DFT results

When Ca3RuO6 (space group P21/c) is calculated with r2SCAN meta-GGA, the dNN(Ru–O) is 1.92 Å and the dNN(Ca–O) is 2.26 Å.